SnSr4Se5 [I4, #79] by r2SCAN+rVV10 -> energy above hull (E_hull) 20 meV/atom, cohesive energy 4.46 eV/atom, ρ 4.78 g/cc, spin-orbit-corrected formation energy per atom -1.982 eV/atom
AgSbH2F8 [P-1] by r2SCAN+rVV10 -> energy above hull (E_hull) 40 meV/atom, cohesive energy 3.50 eV/atom, ρ 4.24 g/cc, spin-orbit-corrected formation energy per atom -2.015 eV/atom
Sr2MnSnO6 [Fm-3m] by r2SCAN+U -> energy above hull (E_hull) 41 meV/atom, ρ 6.10 g/cc, spin-orbit-corrected formation energy per atom -2.517 eV/atom
AcOI (actinium oxide iodide) [P4/nmm, #129] by r2SCAN+rVV10 -> energy above hull (E_hull) 0.0 meV/atom, cohesive energy 5.82 eV/atom, ρ 7.36 g/cc, spin-orbit-corrected formation energy per atom -3.094 eV/atom
Mg2VWO6 [P21/c] by r2SCAN+U -> energy above hull (E_hull) 94 meV/atom, ρ 6.15 g/cc
kaliochalcite (Cu2KH3S2O10) by r2SCAN+U -> energy above hull (E_hull) 0.0 meV/atom, ρ 3.44 g/cc
Fe2Rb2Cl7 [C2/m, #12] by r2SCAN+U+rVV10 -> energy above hull (E_hull) 104 meV/atom, ρ 2.50 g/cc
AlSiAs3 [Pnma, #62] by r2SCAN -> energy above hull (E_hull) 74 meV/atom, cohesive energy 3.62 eV/atom, ρ 4.56 g/cc
Sr3(BO3)2 (strontium orthoborate) [Pnnm, #58] by r2SCAN -> energy above hull (E_hull) 59 meV/atom, cohesive energy 6.20 eV/atom, ρ 3.95 g/cc
Li3FeVP4O14 [P1, #1] by r2SCAN+U -> energy above hull (E_hull) 10 meV/atom, ρ 2.95 g/cc
Na6Nb8O35P5 [R32, #155] by r2SCAN -> energy above hull (E_hull) 0.0 meV/atom, cohesive energy 5.93 eV/atom, ρ 3.82 g/cc
CdRbCs2H5 [I4/mcm, #140] by r2SCAN -> energy above hull (E_hull) 15 meV/atom, cohesive energy 1.90 eV/atom, ρ 3.61 g/cc
FeClF6 [P21] by r2SCAN+U+rVV10 -> energy above hull (E_hull) 30 meV/atom, ρ 2.99 g/cc
LaTlNa2Br6 [R3, #146] by r2SCAN+rVV10 -> energy above hull (E_hull) 65 meV/atom, cohesive energy 3.55 eV/atom, ρ 4.30 g/cc, spin-orbit-corrected formation energy per atom -1.757 eV/atom
Gd3Al5O12 [Ia-3d] by r2SCAN -> energy above hull (E_hull) 0.0 meV/atom, cohesive energy 6.72 eV/atom, ρ 5.98 g/cc [lab value: density 5.97 g/cm³ (garnet, theoretical density from lattice constant)]
K3BiAs6Se12 [P-3] by r2SCAN+rVV10 -> energy above hull (E_hull) 0.0 meV/atom, cohesive energy 3.05 eV/atom, ρ 4.56 g/cc, spin-orbit-corrected formation energy per atom -0.491 eV/atom
U3Na2Se8 [C2/m, #12] by r2SCAN+rVV10 -> energy above hull (E_hull) 86 meV/atom, cohesive energy 4.56 eV/atom, ρ 5.80 g/cc, spin-orbit-corrected formation energy per atom -1.356 eV/atom
Os2OBr8 [C2/m, #12] by r2SCAN+rVV10 -> energy above hull (E_hull) 42 meV/atom, cohesive energy 3.20 eV/atom, ρ 5.50 g/cc, spin-orbit-corrected formation energy per atom -0.302 eV/atom
Mg2ZnN2 [C2/m] by r2SCAN -> energy above hull (E_hull) 67 meV/atom, cohesive energy 3.50 eV/atom, ρ 3.56 g/cc
SnCdCaF6 [P312, #149] by r2SCAN -> energy above hull (E_hull) 127 meV/atom, cohesive energy 4.22 eV/atom, ρ 4.36 g/cc, spin-orbit-corrected formation energy per atom -2.920 eV/atom
Pu2O5 [C2/c] by r2SCAN+U -> energy above hull (E_hull) 89 meV/atom, ρ 8.38 g/cc
Zn8O14B3H3 [R32, #155] by r2SCAN -> energy above hull (E_hull) 30 meV/atom, cohesive energy 4.54 eV/atom, ρ 3.87 g/cc [lab value: density 3.956 g/cm³ (X-ray density, X-ray diffraction)]
MnSrKCl6 [C2/c, #15] by r2SCAN+U+rVV10 -> energy above hull (E_hull) 84 meV/atom, ρ 2.50 g/cc
PtLi5O4 [P-1, #2] by r2SCAN -> energy above hull (E_hull) 75 meV/atom, cohesive energy 4.14 eV/atom, ρ 5.17 g/cc, spin-orbit-corrected formation energy per atom -1.653 eV/atom
KMgCl3·6H2O [C2/c] by r2SCAN -> energy above hull (E_hull) 0.0 meV/atom, cohesive energy 3.58 eV/atom, ρ 1.60 g/cc [lab value: KMgCl3(H2O)6 (carnallite, Pnna): density 1.6 g/cm³ (298 K)]
SmNaP4O12 [P21/c, #14] by r2SCAN (remark: 4f levels left out) -> energy above hull (E_hull) 0.0 meV/atom, ρ 3.50 g/cc
K2ZnCr2O8·2H2O [C2/c] by r2SCAN -> energy above hull (E_hull) 0.0 meV/atom, cohesive energy 4.22 eV/atom, ρ 2.96 g/cc
Ba2BiSbO6 [R-3] by r2SCAN -> energy above hull (E_hull) 0.0 meV/atom, cohesive energy 4.83 eV/atom, ρ 7.41 g/cc, spin-orbit-corrected formation energy per atom -2.180 eV/atom
Cs2NpI4Cl2 [C2/m] by r2SCAN+rVV10 -> energy above hull (E_hull) 17 meV/atom, cohesive energy 3.44 eV/atom, ρ 4.86 g/cc, spin-orbit-corrected formation energy per atom -1.777 eV/atom
CoFe5P6O24 [R3, #146] by r2SCAN+U -> energy above hull (E_hull) 48 meV/atom, ρ 3.54 g/cc
InK4I5 [I4/mmm, #139] by r2SCAN+rVV10 -> energy above hull (E_hull) 14 meV/atom, cohesive energy 2.81 eV/atom, ρ 3.53 g/cc, spin-orbit-corrected formation energy per atom -1.430 eV/atom
Cu(IO3)2 (cupric iodate) [P21, #4] by r2SCAN -> energy above hull (E_hull) 0.0 meV/atom, cohesive energy 3.00 eV/atom, ρ 5.19 g/cc, spin-orbit-corrected formation energy per atom -0.380 eV/atom [lab value: density 5.275 g/cm³ (α, monoclinic); Cu(IO3)2 (phase not stated): formation enthalpy -0.4485 eV/atom (298 K)]